AlSiNSeF2 [Cc] / PET-MAD, harmonic, at constant volume, on a structure that the potential relaxed and DFT didn't / lattice specific heat Cv at 298 K (harmonic phonons, ML potential): 109.8 J/(mol K)
Ge2WSe7 [P2] / PET-MAD, harmonic, at constant volume, on a structure that the potential relaxed and DFT didn't / lattice specific heat Cv at 298 K (harmonic phonons, ML potential): 234 J/(mol K)
SnOS [I4/m] / PET-MAD, harmonic, at constant volume, on a structure that the potential relaxed and DFT didn't / lattice specific heat Cv at 298 K (harmonic phonons, ML potential): 62.7 J/(mol K)
CaHf3N4 [Cmmm] / a learned potential, harmonic, at constant volume, without any electrons' part, on a structure that the potential relaxed and DFT didn't / lattice specific heat Cv at 298 K (harmonic phonons, ML potential): 155.2 J/(mol K)
BiSc2F3 [P4mm] / PET-MAD, harmonic, at constant volume, on a structure that the potential relaxed and DFT didn't / lattice specific heat Cv at 298 K (harmonic phonons, ML potential): 133.2 J/(mol K)
BiMg2Se3F [P21/c] / PET-MAD, harmonic, at constant volume, on a structure that the potential relaxed and DFT didn't / lattice specific heat Cv at 298 K (harmonic phonons, ML potential): 163.8 J/(mol K)
CrNbO4 [I-4m2] / a learned potential, harmonic, at constant volume, on a structure that the potential relaxed and DFT didn't / lattice specific heat Cv at 298 K (harmonic phonons, ML potential): 109.2 J/(mol K)
Ge3MoN3 [P-1] / PET-MAD, harmonic, at constant volume, on a structure that the potential relaxed and DFT didn't / lattice specific heat Cv at 298 K (harmonic phonons, ML potential): 130.2 J/(mol K)
PbZrO4 [P2/c] / a learned potential, harmonic, at constant volume, without any electrons' part, on a structure that the potential relaxed and DFT didn't / lattice specific heat Cv at 298 K (harmonic phonons, ML potential): 116.4 J/(mol K)
Ca2OSe [Pmmn] / PET-MAD, harmonic, at constant volume, on a structure that the potential relaxed and DFT didn't / lattice specific heat Cv at 298 K (harmonic phonons, ML potential): 89.2 J/(mol K)
ordered Mg0.6Cd0.4O [P2_1/m] / PET-MAD, harmonic, at constant volume, on a structure that the potential relaxed and DFT didn't / lattice specific heat Cv at 298 K (harmonic phonons, ML potential): 39.8 J/(mol K)
ScZr3N5 [Cmcm] / PET-MAD, harmonic, at constant volume, on a structure that the potential relaxed and DFT didn't / lattice specific heat Cv at 298 K (harmonic phonons, ML potential): 171.0 J/(mol K)